Calculated properties

AgCu(NH3)4(SCN)3 in C2/m; HSE06; theoretical electronic band gap 3.57 eV